Computed values

r²SCAN+rVV10 and r²SCAN predicts that HfAg<sub>2</sub>BaSe<sub>4</sub> in I222, no. 23 has a largest thin-film piezoelectric coefficient e<sub>31</sub>,f of 0.39 C/m² and a maximum thin-film energy harvesting figure of merit of 1.2 GPa.